First-principles data

1. L12 Fe3Ge, Cu_Ge defect, on 1 of 8 sublattice sites: GGA-PBEsol DOS within ~0.4 eV of EF 0.767 states/eV per atom, near-EF spin polarization -43.37 %, largest atomic spin magnetic moment 2.256 Bohr magnetons
2. lithium barium silicide (LiBa2Si3) [Fddd], n-type carriers: HSE06 + spin-orbit coupling S (900 K, doping 1e+19 cm⁻³) -73 μV K⁻¹, S (900 K, doping 1e+20 cm⁻³) -211 μV K⁻¹, S (900 K, doping 1e+21 cm⁻³) -154 μV K⁻¹
3. ErAgIn [P-62m]: GGA-PBEsol formation enthalpy -0.40 eV atom⁻¹
4. cadmium phosphide (CdP2) [Pna2_1], H_i defect: r²SCAN with HSE06 band edges zero-phonon line (ZPL) for electron capture at q = 0 1.16 eV, Franck–Condon relaxation energy on electron trapping by the 0 charge state 0.28 eV, average phonon energy for electron capture in charge state 0 73 meV, classical barrier for nonradiative electron capture in the 0 charge state 0.70 eV, luminescence band maximum for radiative capture of an electron by the defect with charge 0 0.89 eV, PL FWHM (300 K, electron capture, initial charge 0) 0.36 eV
5. platinum sulfide (PtS2) [R-3m], Br_S defect, growth conditions most conducive to defect formation: r²SCAN+rVV10 with HSE06 band edges defect formation energy at the valence band maximum (q = +1) 0.52 eV, defect formation energy at the valence band maximum (q = 0) 1.86 eV, defect formation energy at the valence band maximum (q = -1) 3.71 eV, defect formation energy at the valence band maximum (q = -2) 5.93 eV, defect formation energy at the valence band maximum (q = -3) 8.35 eV
6. C1 O1 Sr1 [I4mm]: r²SCAN formation enthalpy -0.86 eV atom⁻¹
7. Br4 Cs2 F2 U1 [C2/m]: r²SCAN+U calculated band gap 2.11 eV
8. TiAuIn [F-43m], temperature: 300: r²SCAN κph ∥ c (300 K, BTE, r2SCAN) 13.15 W/mK
9. Ru-Sn compound RuSn2 [I4/mcm], (101)-oriented surface, Sn-terminated, with Ru beneath: r²SCAN scalar surface stress ½ Tr f (positive if tensile) 1.6 N/m
10. I4/m Nb5Se4(100) on Fm-3m Ni(110): r²SCAN+rVV10 work of interfacial separation 1.26 J/m2, shortest nearest-neighbour distance across the interface 2.24 Å, work function of Nb5Se4 minus that of Ni -0.245 eV
11. niobium copper nitride (Nb3Cu2N) [P4_132]: r²SCAN G 105 GPa, Young's modulus E 270 GPa, Poisson's ratio 0.29, crystallographic density Dx 8.53 g/cm3, incompressibility K 215 GPa, universal anisotropy 0.07
12. ordered InAs0.75P0.25 [P-43m], n-type carriers: HSE06 + spin-orbit coupling S (900 K, doping 1e+18 cm⁻³) -240 μV K⁻¹, S (900 K, doping 1e+19 cm⁻³) -108 μV K⁻¹
13. nickel niobium selenide (NiNb3Se6) [P6_322]: r²SCAN largest magnetic moment from the spin density integrated over an atomic sphere 1.14 Bohr magnetons, average spin splitting in the highest 1 eV of occupied states 0.028 eV, splitting between spin-up and spin-down bands averaged over the bottom 1 eV of empty states 0.011 eV, maximum current spin polarization 0.0 %, total energy of the lowest non-AM ordering minus that of the lowest AM ordering 7.1 meV per magnetic atom
14. Na2 O8 P2 U1 [P-3]: r²SCAN+U spacing between the uppermost valence band and the next one of like spin 0.03 eV, E_VBM − E_VBM(opposite spin) 1.62 eV
15. Ir1 La3 Pd1 Rh1 Sn3 [P-6]: r²SCAN interband imaginary permittivity ε″ at 3 eV 15, interband imaginary permittivity ε″ at 5 eV 9.5
16. ScNi2(100) (Fd-3m) deposited on SnO2(100) (P4_2/mnm): r²SCAN+rVV10 shortest nearest-neighbour distance across the interface 1.90 Å, potential step due to the interface dipole -2.33 eV
17. O4 P1 Tl1 [I-4]: HSE (remark: doubtful: it relaxed to a cell whose proportions differ from the given one's by over 8%) lowest Γ-point phonon frequency excluding acoustic modes (imaginary reported as negative) 89.60 cm⁻¹
18. Al2 B2 Ga1 N5 [R3m], under biaxial strain of -1.5% in the (0001) plane: r²SCANh calculated band gap 3.59 eV
19. Ru-Co-Cu-Al compound RuCo2CuAl4 [I4/mmm], (100)-oriented surface, 7.9 Å slab: HSE03 calculated band gap 0.00 eV
20. Sc-Mg-Hf compound Sc3MgHf2 [P4/mmm]: r²SCAN width of the photon-energy range with hyperbolic dispersion 0.00 eV, average interband contribution to Im(ε) in the 800–2500 nm range 42
21. zirconium zinc boride (Zr6Zn23B) [Fm-3m]: r²SCAN g(EF) 0.33 per eV per atom
22. Co-Pd-Ni compound Co6PdNi [Pmm2]: MACE-MPA-0 (machine-learned potential) bulk elastic modulus 194 GPa
23. Li3YSc2S3Te3 [P31m]: HSE lowest Γ-point phonon frequency excluding acoustic modes (imaginary reported as negative) 66.70 cm⁻¹
24. yttrium nickel mercury germanide (YNiHgGe2) [I-4m2], under biaxial strain of +2.25% in the (001) plane: r²SCAN (remark: without LO-TO splitting) highest-frequency Γ mode without LO–TO splitting 272 cm⁻¹
25. W-Ru compound WRu7 [P-6m2]: r²SCAN crystallographic density Dx 13.43 g/cm3, E_hull (compound itself excluded from the hull) -5 meV/atom, cohesive energy (E_coh) 6.54 eV atom⁻¹, N(EF) 0.76 per eV per atom
26. Ca-In-Ga compound CaIn6Ga2 [C2/m]: r²SCAN interband imaginary permittivity ε″ at 3 eV 8.4, interband imaginary permittivity ε″ at 5 eV 2.1
27. titanium tantalum boride (TiTa3B8) [P6/mmm]: r²SCAN Ti 3d partial density of states at the Fermi level per eV per Ti atom 0.61, Ta 5d partial density of states at the Fermi level per eV per Ta atom 0.54, B 2p partial density of states at the Fermi level per eV per B atom 0.091
28. Ba1 F1 S2 Y1 [P4/mmm]: r²SCAN+rVV10 formation enthalpy -3.00 eV atom⁻¹
29. niobium ruthenium tin boride (Nb2Ru5SnB2) [P4/mbm]: r²SCAN density of states at the Fermi level with spin-orbit coupling 0.32 per eV per atom
30. Ba2 Li2 S2 Se3 Zr1 [C2/m]: r²SCAN mean interatomic distance between sulfur and its 2 nearest neighbouring atoms 2.604 Å, mean interatomic distance between selenium and its 2 nearest neighbouring atoms 2.482 Å
31. Sc-Cu-Ag compound ScCu17Ag [R3m], (11-20)-oriented surface, slab: large: r²SCAN energy of fluorine adsorption with the regularized-restored SCAN (r²SCAN) functional -2.271 eV
32. Ti-Zn-Ga compound Ti3Zn2Ga [P4/mmm]: r²SCAN cell volume per atom 15.3 Å3/atom